Simulation summary

PBEsol+DMFT at 600 K, paramagnetic gives BaH6V2 (Fd-3m) (double counting: following, kelvin: 600) a paramagnet's gap by DMFT of 1.1 eV, a paramagnet's largest lasting local moment along one axis by DMFT of 3.0 μB and a largest instantaneous local moment along one axis by DMFT of 3.17 μB.
PBEsol+DMFT at 600 K with a fixed double counting, paramagnetic gives HfCo3Be2 (P6/mmm) a paramagnet's gap by DMFT of 0.0 eV, a mass enhancement by DMFT of 1.5, an electronic heat capacity coefficient γ by DMFT, per formula unit of 23.6 mJ/(mol K²), a largest instantaneous local moment along one axis by DMFT of 1.40 μB and a paramagnet's largest lasting local moment along one axis by DMFT of 0.3 μB.
PBEsol+DMFT at 600 K with a fixed double counting, paramagnetic predicts that CoMnSi (P-62m) (double counting: fixed, kelvin: 600) has a paramagnet's gap by DMFT of 0.0 eV, a paramagnet's largest lasting local moment along one axis by DMFT of 2.8 μB and a largest instantaneous local moment along one axis by DMFT of 3.15 μB.
PBEsol+DMFT at 600 K with a fixed double counting, paramagnetic gives Fe2Mo3N6 (P-31m) (double counting: fixed, kelvin: 600) a paramagnet's gap by DMFT of 0.0 eV, a paramagnet's largest lasting local moment along one axis by DMFT of 3.2 μB and a largest instantaneous local moment along one axis by DMFT of 3.35 μB.
PBEsol+DMFT at 600 K, paramagnetic predicts that CrRh (P63/mmc) (kelvin: 600) has a paramagnet's gap by DMFT of 0.0 eV.
PBEsol+DMFT at 600 K with a fixed double counting, paramagnetic gives Co5Pd (P4/nmm) a paramagnet's gap by DMFT of 0.0 eV, a mass enhancement by DMFT of 3.7, an electronic heat capacity coefficient γ by DMFT, per formula unit of 240.7 mJ/(mol K²), a largest instantaneous local moment along one axis by DMFT of 1.84 μB and a paramagnet's largest lasting local moment along one axis by DMFT of 1.5 μB.
PBEsol+DMFT at 1200 K with a fixed double counting, paramagnetic gives CoGaRh2 (Fm-3m) (double counting: fixed, kelvin: 1200) a paramagnet's gap by DMFT of 0.0 eV, a paramagnet's largest lasting local moment along one axis by DMFT of 2.0 μB and a largest instantaneous local moment along one axis by DMFT of 2.10 μB.
PBEsol+DMFT at 600 K with a fixed double counting, paramagnetic predicts that CaCoGe (P4/nmm) (double counting: fixed, kelvin: 600) has a paramagnet's gap by DMFT of 0.0 eV, a mass enhancement by DMFT of 1.5, an electronic heat capacity coefficient γ by DMFT, per formula unit of 15.7 mJ/(mol K²), a paramagnet's largest lasting local moment along one axis by DMFT of 0.4 μB and a largest instantaneous local moment along one axis by DMFT of 1.43 μB.
PBEsol+DMFT at 600 K with U = 7.2 eV, paramagnetic gives cobaltous oxide (P63/mmc) (u: 7.2, double counting: following, kelvin: 600) a paramagnet's gap by DMFT of 3.5 eV, a paramagnet's largest lasting local moment along one axis by DMFT of 2.9 μB and a largest instantaneous local moment along one axis by DMFT of 2.89 μB.
PBEsol+DMFT at 600 K with a fixed double counting, paramagnetic gives Co3RhN (Pm-3m) (double counting: fixed, kelvin: 600) a paramagnet's gap by DMFT of 0.0 eV, a mass enhancement by DMFT of 2.1, an electronic heat capacity coefficient γ by DMFT, per formula unit of 60.4 mJ/(mol K²), a paramagnet's largest lasting local moment along one axis by DMFT of 0.8 μB and a largest instantaneous local moment along one axis by DMFT of 1.64 μB.
PBEsol+DMFT at 600 K with a fixed double counting, paramagnetic predicts that PbTiS2 (R-3m) (double counting: fixed, kelvin: 600) has a paramagnet's gap by DMFT of 0.0 eV, a mass enhancement by DMFT of 1.3, an electronic heat capacity coefficient γ by DMFT, per formula unit of 7.3 mJ/(mol K²), a paramagnet's largest lasting local moment along one axis by DMFT of 0.3 μB and a largest instantaneous local moment along one axis by DMFT of 1.51 μB.
PBEsol+DMFT at 600 K with a fixed double counting, paramagnetic gives NiS6Zr3 (R-3) (double counting: fixed, kelvin: 600) a paramagnet's gap by DMFT of 0.0 eV, a mass enhancement by DMFT of 1.9, an electronic heat capacity coefficient γ by DMFT, per formula unit of 11.9 mJ/(mol K²), a paramagnet's largest lasting local moment along one axis by DMFT of 0.5 μB and a largest instantaneous local moment along one axis by DMFT of 1.07 μB.
PBEsol+DMFT at 600 K with a fixed double counting, paramagnetic gives H6Sc2V (Immm) (double counting: fixed, kelvin: 600) a paramagnet's gap by DMFT of 0.0 eV, a mass enhancement by DMFT of 1.6, an electronic heat capacity coefficient γ by DMFT, per formula unit of 17.7 mJ/(mol K²), a paramagnet's largest lasting local moment along one axis by DMFT of 0.8 μB and a largest instantaneous local moment along one axis by DMFT of 1.97 μB.
PBEsol+DMFT at 600 K, paramagnetic gives Fe2AuF3 (C2) (double counting: following, kelvin: 600) a paramagnet's gap by DMFT of 2.0 eV, a paramagnet's largest lasting local moment along one axis by DMFT of 3.9 μB and a largest instantaneous local moment along one axis by DMFT of 3.89 μB.
PBEsol+DMFT at 600 K with a fixed double counting, paramagnetic predicts that Co3Fe2Y (P6/mmm) (double counting: fixed, kelvin: 600) has a paramagnet's gap by DMFT of 0.0 eV, a paramagnet's largest lasting local moment along one axis by DMFT of 2.0 μB and a largest instantaneous local moment along one axis by DMFT of 2.44 μB.
PBEsol+DMFT at 600 K with a fixed double counting, paramagnetic predicts that Cr2Ga4Lu (I4/mmm) (double counting: fixed, kelvin: 600) has a paramagnet's gap by DMFT of 0.0 eV, a mass enhancement by DMFT of 3.4, an electronic heat capacity coefficient γ by DMFT, per formula unit of 45.6 mJ/(mol K²), a paramagnet's largest lasting local moment along one axis by DMFT of 1.9 μB and a largest instantaneous local moment along one axis by DMFT of 2.80 μB.